{"compound": "Ni2ZrGe", "space_group": "P21/c", "method": "r2SCAN", "smallest cell that fits diamond(001) within 2% [Å²]": 177, "strain at the best simple match to diamond(001) [%]": 21.1}